With MACE-MPA-0+D3(BJ) (machine-learned potential), we obtain for Hf3TiO8 in P-43m a unit cell volume of 128.5 Å³, a number of formula units Z of 1 and a volume per atom of 10.71 Å³.

Calculations on LuRuB2 in Pnma with DFT (r2SCAN) yield a unit cell volume of 190.6 Å³ and a number of atoms in the cell of 16.